Formula & Space group & Functional & Unscreened plasma frequency [eV] & RMS Fermi velocity [×10⁵ m/s] & Resistivity–mean free path product (ρλ) [×10⁻¹⁶ Ω m²] & Plasma frequency along the direction where it is lowest [eV] & Largest principal value of ωp [eV] & Figure of merit ρλ along the optimal transport axis [×10⁻¹⁶ Ω m²] \\
\hline
Al₄RhCa & Pmma & r2SCAN & 3.86 & 6.34 & 22.6 & 3.28 & 4.74 & 15.9 \\
Sc2ZrNi4Ge2Si2 & Immm & r2SCAN & 2.61 & 2.32 & 19.1 & 2.02 & 3.04 & 15.5 \\
Ga₃AuMg & P2₁/m & r2SCAN & 5.63 & 9.00 & 15.1 & 4.46 & 6.35 & 12.1 \\
Hf4TiIn3 & P4/mmm & r2SCAN & 3.91 & 3.63 & 13.3 & 2.24 & 4.53 & 10.3 \\
FeMn₃P₂ & Pmc2₁ & r2SCAN & 1.83 & 1.99 & 31.7 & 1.55 & 2.17 & 25.2 \\
O3-VNaS₂ & R3̄m & r2SCAN & 1.07 & 2.35 & 107 & 0.56 & 1.25 & 82.2 \\
ScAgCsTe₃ & P2₁/m & r2SCAN+rVV10 & 2.13 & 4.68 & 52.2 & 0.21 & 2.97 & 27.1 \\
ZnMg₂Ca₈ & C2/m & r2SCAN & 3.02 & 3.32 & 19.9 & 2.94 & 3.18 & 18.6 \\
TaTeSe & P21/m & r2SCAN+rVV10 & 3.62 & 4.96 & 19.4 & 2.00 & 4.38 & 14.3 \\
Au₁₂Ag₃Sb & P4/mmm & r2SCAN & 5.72 & 9.01 & 14.6 & 5.46 & 5.85 & 14.0 \\
Nb₃SiC & Cmcm & r2SCAN & 3.62 & 4.04 & 17.1 & 2.80 & 4.64 & 12.0 \\
Ca2Au8Zn3Ga & C222 & r2SCAN & 4.92 & 7.20 & 16.6 & 4.71 & 5.29 & 14.6 \\